First-principles data

At the r2SCAN level, orthorhombic CuAlHfS₄ (Imma) (at a temperature of 300 K) shows a phonon thermal conductivity in the a direction inside one 100 nm grain of 2.3 W/m·K, an intragranular κ_lat along the b axis (grain size 100 nm) of 2.4 W/m·K and a phonon thermal conductivity in the c direction inside one 100 nm grain of 1.6 W/m·K.

According to r2SCAN, orthorhombic CaY₂Au₃In₃ (Amm2) has a 5p orbital population per In atom (occupied states) of 2.5 and an indium 5p band centre (filled states only, Fermi level at zero) of -2.60 eV.